* InAsSe3 in C2/m: r²SCAN+rVV10 with HSE06 band edges n-type doping limit below the CBM 0.03 eV
* LiGeSe<sub>2</sub> in P-1: r²SCAN with HSE06 band edges (remark: only lower bounds) n-type doping limit below the CBM 0.42 eV